DFT results

DFT-PBEsol run on tetragonal Zr₆PbCd [P4/nmm], 2/2 SL finished: calculated band gap = 0.00 eV
DFT-HSE06 run on tetragonal SnRb₂Te₅ [I4/mcm] finished: calculated band gap = 1.09 eV